{"formula": "tetragonal Mg3Hg2S5", "sg": "I-4m2", "xc": "PET-MAD-S 1.6 (machine-learned potential)", "stiffness matrix element C44 [GPa]": 26.91, "Poisson's ratio from the Hill-averaged bulk and shear moduli": 0.358, "polycrystalline longitudinal sound velocity [km s⁻¹]": 4.280, "polycrystalline transverse sound velocity [km s⁻¹]": 2.010, "θD from the mean sound velocity [K]": 233.4}
{"formula": "(100) monoclinic FeIn3Ti2O10 surface", "sg": "P2_1", "case": "outermost layer O, subsurface O and 2 O, from the bulk band edges", "xc": "r2SCAN+U", "surface electron affinity [eV]": 4.07}
{"formula": "trigonal Ca2MgH6", "sg": "P-3m1", "xc": "r2SCAN shifted to the HSE06 gap", "refractive index perpendicular to the c axis at 589 nm": 2.17, "nc(589 nm)": 2.21}
{"formula": "Y3Ta2NbO12", "sg": "C2/c", "xc": "r2SCAN, of the electrons alone, at long wavelengths", "birefringence Δn": 0.113, "index of refraction": 2.086}
{"formula": "BaMnPuSe4", "sg": "P21/m", "xc": "r2SCAN+rVV10", "E_f [eV atom⁻¹]": -1.62}
{"formula": "F-43m CuBr(110)/P-4m2 InGaP2(112) [zincblende (110)] heterostructure, fit 2", "xc": "r2SCAN+rVV10 with dielectric-dependent hybrid r2SCAN band edges", "remark": "not checked against measurements", "valence band offset of CuBr with respect to InGaP2 [eV]": -0.41, "conduction band offset of CuBr with respect to InGaP2 [eV]": 0.37}
{"formula": "orthorhombic Rh4PdB2", "sg": "Ima2", "xc": "r2SCAN meta-GGA", "density of states at the Fermi energy [per eV per atom]": 0.92}
{"formula": "trigonal NbW3Se6Te2", "sg": "P3m1", "xc": "rev-vdW-DF2", "E_f [eV atom⁻¹]": -0.49}
{"formula": "CoB", "sg": "P63/mmc", "case": "on the lattice of IrB", "xc": "HSE12s", "density of electronic states g(E) within roughly 0.2 eV on either side of the Fermi level [states/eV per atom]": 0.519, "spin polarization near EF [%]": -42.78, "largest single-site spin moment (m_max) [μB]": 2.184}
{"formula": "monoclinic Li2ThGeS4", "sg": "P2/m", "xc": "DFT (PBEsol)", "calculated VBM–CBM gap [eV]": 1.01}
{"formula": "orthorhombic Ba2VN3", "sg": "Cmce", "case": "Vac_V", "xc": "r2SCAN with HSE06 band edges", "remark": "further charges may be stable", "trap level Et − Ev (3+/+) [eV]": 0.62, "trap depth Ec − Et (3+/+) [eV]": 1.78}
{"formula": "orthorhombic Zr2WSiGe", "sg": "Pmc2_1", "case": "2/2 superlattice", "xc": "PET-MAD-S 1.6 (machine-learned potential)", "E_f [eV atom⁻¹]": -0.70}
{"formula": "hexagonal Pt2InBi", "sg": "P-6m2", "xc": "r2SCAN meta-GGA", "interband part of Im ε(ω) at a photon energy of 0.5 eV": 20, "interband part of Im ε(ω) at a photon energy of 0.75 eV": 8.5, "interband part of Im ε(ω) at a photon energy of 1 eV": 11, "interband part of Im ε(ω) at a photon energy of 1.25 eV": 23, "interband part of Im ε(ω) at a photon energy of 1.5 eV": 33, "interband part of Im ε(ω) at a photon energy of 2 eV": 22}
{"formula": "B-vanadia", "sg": "C2/c", "xc": "r2SCAN meta-GGA", "stiffness coefficient c11 [GPa]": 361, "stiffness coefficient c12 [GPa]": 112, "stiffness coefficient c13 [GPa]": 87.5, "stiffness coefficient c22 [GPa]": 240, "stiffness coefficient c23 [GPa]": 73.6, "stiffness coefficient c33 [GPa]": 157}
{"formula": "orthorhombic TlPbI2Br", "sg": "Pmmm", "case": "1 GPa", "xc": "r2SCAN meta-GGA", "remark": "doubtful", "electron effective mass m* [m0]": 0.57}
{"formula": "triclinic Ti5Mo", "sg": "P-1", "xc": "HSE06 hybrid DFT", "cell volume per atom [Å3/atom]": 16.8}